Calculated properties

Calculations on Ni$_{2}$Pt (Cmcm, #63) with r2SCAN yield an interband ε2 (0.5 eV) of 94, an interband ε2 (0.75 eV) of 51, an interband ε2 (1 eV) of 43, an interband ε2 (1.25 eV) of 39, an interband ε2 (1.5 eV) of 35 and an interband ε2 (2 eV) of 23.
With r2SCAN, we obtain for LaPtGe$_{2}$ (Cmcm, #63) an interband ε2 (3 eV) of 13 and an interband ε2 (5 eV) of 8.4.